- Li3AuS2 in Ibam, holes: r²SCAN + SOC largest ratio of power factor to scattering time at 300 K with a thermopower of at least 100 μV/K in magnitude 9.6 ×10¹⁰ W/(m K² s)
- rhombohedral In4HgP4S in R3m: r²SCAN+rVV10 elastic shear modulus 30 GPa, Young's modulus E 78 GPa
- C13H7Cl3O3 in P-1: r²SCAN+rVV10 formation energy from the elements -0.2 eV atom⁻¹
- rhombohedral Pb8ZnB6O18 in R-3: r2SCAN square root of the per-axis mean-square displacement (MSD) of Pb at 298 K 0.122 angstrom, square root of the per-axis mean-square displacement (MSD) of Zn at 298 K 0.106 angstrom, square root of the per-axis mean-square displacement (MSD) of B at 298 K 0.112 angstrom, square root of the per-axis mean-square displacement (MSD) of O at 298 K 0.137 angstrom
- Ba4WN4Cl2 in P21/m, (001) surface, ending in Ba over Cl, from the bulk band edges: HSE06 surface IP 3.4 eV
- Cs2SeI4 in I4/mmm: HSE06 C33 11.64 GPa, C44 3.98 GPa, Poisson's ratio (Voigt–Reuss–Hill average) 0.258, longitudinal acoustic velocity (polycrystalline average) 1.724 km s⁻¹, transverse sound velocity vt of the polycrystalline aggregate 0.984 km s⁻¹, Debye temperature from elastic constants 86.09 K
- tetragonal Zn2Rh5NbY2 in P4/mbm: r2SCAN volume 17 Å³/atom
- gallium nitride, positive charge carriers (holes): HSE06 + SOC peak τ-scaled power factor σS²/τ at 300 K 13 ×10¹⁰ W/(m K² s), peak τ-scaled power factor σS²/τ at 600 K 38 ×10¹⁰ W/(m K² s), peak τ-scaled power factor σS²/τ at 900 K 65 ×10¹⁰ W/(m K² s)